{"compound": "SnAgPd₄", "space_group": "#12", "method": "r2SCAN", "mean imaginary dielectric constant ε₂ due to interband transitions at wavelengths of 800 to 2500 nm": 29}
{"compound": "ScLiSiO₄", "space_group": "#62", "system": "electron carriers", "method": "HSE06 + SOC", "thermoelectric power at 900 K and a carrier density of 1e+18 cm⁻³ [μV/K]": -794, "thermoelectric power at 900 K and a carrier density of 1e+19 cm⁻³ [μV/K]": -596, "thermoelectric power at 900 K and a carrier density of 1e+20 cm⁻³ [μV/K]": -400, "thermoelectric power at 900 K and a carrier density of 1e+21 cm⁻³ [μV/K]": -216}
{"compound": "ZnRu₂La₄", "space_group": "#166", "method": "r2SCAN", "reflectivity for light of wavelength 450 nm [%]": 53, "reflectivity for light of wavelength 550 nm [%]": 49, "reflectivity for light of wavelength 633 nm [%]": 49, "reflectivity for light of wavelength 650 nm [%]": 49}
{"compound": "AuAsO₄", "space_group": "#15", "method": "r2SCAN", "position of the hole polaron level relative to the valence band edge [eV]": 0.56, "self-trapping energy EST of a hole [eV]": 0.158}
{"compound": "InMgCa₆", "space_group": "#139", "method": "r2SCAN", "σ_abs/V for a small spherical nanoparticle in water at λ = 400–700 nm [μm²/μm³]": 49, "σ_abs/V for a small spherical nanoparticle in water at λ = 700–1350 nm [μm²/μm³]": 5.1}
{"compound": "CsTaV2O8", "space_group": "P21/m", "method": "r2SCAN", "effective mass of electrons [m₀]": 4.20}
{"compound": "InIr₆La₁₂", "space_group": "#204", "method": "r2SCAN", "unscreened free-electron (Drude) plasma energy [eV]": 1.88, "energy of the lowest-lying plasmon [eV]": 11.26, "localized surface plasmon resonance quality factor −ε1/ε2 at 633 nm": 0.21, "solar energy absorption of an opaque layer [%]": 42, "T_vis of a 10 nm film [%]": 28, "mean imaginary dielectric constant ε₂ due to interband transitions at wavelengths of 800 to 2500 nm": 43}
{"compound": "TiO2-II", "space_group": "Pbcn", "method": "r2SCAN", "elastic stiffness C11 [GPa]": 344, "elastic stiffness C12 [GPa]": 174, "elastic stiffness C13 [GPa]": 183, "elastic stiffness C22 [GPa]": 321, "elastic stiffness C23 [GPa]": 147, "elastic stiffness C33 [GPa]": 393}
{"compound": "rock salt silver chloride", "method": "SCAN", "C33 [GPa]": 74.1, "C44 [GPa]": 5.6, "C66 [GPa]": 5.6, "lab value": "C44 6.25 GPa (NaCl structure, single crystal, 298 K)"}
{"compound": "C₁₂H₈CdI₂N₄O", "space_group": "#4", "method": "r²SCAN+rVV10", "elastic stiffness C11 [GPa]": 15.1, "elastic stiffness C12 [GPa]": 9.5, "elastic stiffness C13 [GPa]": 5.9, "elastic stiffness C22 [GPa]": 16.8, "elastic stiffness C23 [GPa]": 13.2, "elastic stiffness C33 [GPa]": 39.4}
{"compound": "WCs₃H₇", "space_group": "#42", "method": "HSE06", "computed VBM–CBM gap [eV]": 2.56}
{"compound": "Mo₈V₂Ta", "space_group": "#12", "method": "r2SCAN", "electronic density of states at the Fermi level N(EF) [per eV per atom]": 0.50}
{"compound": "ZnCoAs", "space_group": "#129", "method": "r2SCAN", "total magnetic moment per atom [μB per atom]": 0.00}
{"compound": "Cu12Al3Si", "space_group": "P4/mmm", "method": "r2SCAN", "L*": 79, "CIELAB a* (+ red, − green)": 14, "CIELAB b* (+ yellow, − blue)": 5, "C*ab": 15}
{"compound": "CrScN₂", "space_group": "#166", "method": "r2SCAN", "effective mass of electrons [m₀]": 2.20}
{"compound": "indium gallium zinc oxide (ZnInGaO₄)", "space_group": "#160", "system": "Cr_Ga", "method": "DD-RSH-CAM", "emission FWHM at 300 K for electron capture in charge state +1 [eV]": 0.90}